monoclinic C₁₄H₁₅NO₅S (space group Cc) by r²SCAN+rVV10 => electron effective mass m_n* (density of states) 14 m_e, effective DOS N_c (T = 300 K) 1.3e+21 cm⁻³, energy separation to the next conduction band 0.00 eV, effective mass of a hole (m*_h) 4.4 m_e, valence band DOS mass 6.8 m_e, valence-band effective DOS at room temperature 4.4e+20 cm⁻³
tetragonal Mg₂GeS₄ (space group I4̄2m) by DFT-r2SCAN => electron effective mass m_n* (density of states) 0.82 m_e, effective DOS N_c (T = 300 K) 1.9e+19 cm⁻³, energy separation to the next conduction band 1.15 eV, effective mass of a hole (m*_h) 2.5 m_e, valence band DOS mass 6.1 m_e, valence-band effective DOS at room temperature 3.8e+20 cm⁻³
rhombohedral Na₂AmIO₆ (space group R3̄) by DFT-r2SCAN => electron effective mass m_n* (density of states) 4.1 m_e, effective DOS N_c (T = 300 K) 2.1e+20 cm⁻³, energy difference from the first conduction band to the next with the same spin 1.34 eV, energy of the opposite-spin conduction band minimum above the CBM 1.02 eV, effective mass of a hole (m*_h) 4.5 m_e, valence band DOS mass 7.4 m_e
trigonal Rb₃KNa₂Bi₂ (space group P3m1) by r²SCAN+rVV10 => electron effective mass m_n* (density of states) 0.10 m_e, effective DOS N_c (T = 300 K) 8.5e+17 cm⁻³, energy separation to the next conduction band 1.72 eV, effective mass of a hole (m*_h) 2.0 m_e, valence band DOS mass 3.1 m_e, valence-band effective DOS at room temperature 1.4e+20 cm⁻³
B3 beryllium telluride by DFT-r2SCAN => electron effective mass m_n* (density of states) 1.1 m_e, effective DOS N_c (T = 300 K) 2.8e+19 cm⁻³, energy separation to the next conduction band 0.63 eV, effective mass of a hole (m*_h) 0.41 m_e, valence band DOS mass 1.4 m_e, valence-band effective DOS at room temperature 4.1e+19 cm⁻³
triclinic RbAgBr₆ (space group P1̄) by r²SCAN+rVV10 => electron effective mass m_n* (density of states) 3.1 m_e, effective DOS N_c (T = 300 K) 1.4e+20 cm⁻³, energy separation to the next conduction band 1.17 eV, effective mass of a hole (m*_h) 1.2 m_e, valence band DOS mass 2.6 m_e, valence-band effective DOS at room temperature 1e+20 cm⁻³
orthorhombic K₂IrCl₅·H₂O (space group Pnma) by DFT-r2SCAN => electron effective mass m_n* (density of states) 0.95 m_e, effective DOS N_c (T = 300 K) 2.3e+19 cm⁻³, energy separation to the next conduction band 0.13 eV, effective mass of a hole (m*_h) 6.1 m_e, valence band DOS mass 11 m_e, valence-band effective DOS at room temperature 9.2e+20 cm⁻³
rhombohedral RbLiB₂Cl₈ (space group R3̄) by DFT-r2SCAN => electron effective mass m_n* (density of states) 7.0 m_e, effective DOS N_c (T = 300 K) 4.7e+20 cm⁻³, energy separation to the next conduction band 0.00 eV, effective mass of a hole (m*_h) 6.9 m_e, valence band DOS mass 17 m_e, valence-band effective DOS at room temperature 1.8e+21 cm⁻³
oxyapatite (Ca₁₀O(PO₄)₆) by DFT-r2SCAN => electron effective mass m_n* (density of states) 1.0 m_e, effective DOS N_c (T = 300 K) 2.7e+19 cm⁻³, energy separation to the next conduction band 1.75 eV, valence band DOS mass 18 m_e, valence-band effective DOS at room temperature 1.8e+21 cm⁻³, energy separation between the two highest valence bands 0.10 eV
Fr2RaAm2O7 (space group I4/mmm) by DFT-r2SCAN => electron effective mass m_n* (density of states) 19 m_e, effective DOS N_c (T = 300 K) 2e+21 cm⁻³, energy difference from the first conduction band to the next with the same spin 0.00 eV, effective mass of a hole (m*_h) 4.9 m_e, valence band DOS mass 9.9 m_e, valence-band effective DOS at room temperature 7.8e+20 cm⁻³
trigonal BaVAsO₆ (space group P312) by DFT-r2SCAN => electron effective mass m_n* (density of states) 1.6 m_e, effective DOS N_c (T = 300 K) 5e+19 cm⁻³, energy separation to the next conduction band 0.92 eV, effective mass of a hole (m*_h) 2.5 m_e, valence band DOS mass 3.2 m_e, valence-band effective DOS at room temperature 1.4e+20 cm⁻³
Y3RuO7 (space group C2221) by DFT-r2SCAN => electron effective mass m_n* (density of states) 1.9 m_e, effective DOS N_c (T = 300 K) 6.4e+19 cm⁻³, energy difference from the first conduction band to the next with the same spin 0.48 eV, effective mass of a hole (m*_h) 4.4 m_e, valence band DOS mass 12 m_e, valence-band effective DOS at room temperature 1.1e+21 cm⁻³
rhombohedral Rb₂Mg(TeO₃)₂ (space group R3̄m) by DFT-r2SCAN => electron effective mass m_n* (density of states) 7.6 m_e, effective DOS N_c (T = 300 K) 5.3e+20 cm⁻³, energy separation to the next conduction band 0.32 eV, effective mass of a hole (m*_h) 5.3 m_e, valence band DOS mass 12 m_e, valence-band effective DOS at room temperature 1.1e+21 cm⁻³
monoclinic Cs₂KPaS₄ (space group P2/m) by r²SCAN+rVV10 => electron effective mass m_n* (density of states) 12 m_e, effective DOS N_c (T = 300 K) 1.1e+21 cm⁻³, energy separation to the next conduction band 0.00 eV, effective mass of a hole (m*_h) 1.4 m_e, valence band DOS mass 1.4 m_e, valence-band effective DOS at room temperature 4e+19 cm⁻³
rhombohedral CsK₂Cu₃P₂ (space group R3̄m) by r²SCAN+rVV10 => electron effective mass m_n* (density of states) 0.42 m_e, effective DOS N_c (T = 300 K) 6.7e+18 cm⁻³, energy separation to the next conduction band 0.48 eV, effective mass of a hole (m*_h) 0.95 m_e, valence band DOS mass 1.8 m_e, valence-band effective DOS at room temperature 6.1e+19 cm⁻³
orthorhombic NaCdVO₄ (space group Cmcm) by DFT-r2SCAN => electron effective mass m_n* (density of states) 2.1 m_e, effective DOS N_c (T = 300 K) 7.7e+19 cm⁻³, energy separation to the next conduction band 0.27 eV, effective mass of a hole (m*_h) 3.1 m_e, valence band DOS mass 2.9 m_e, valence-band effective DOS at room temperature 1.2e+20 cm⁻³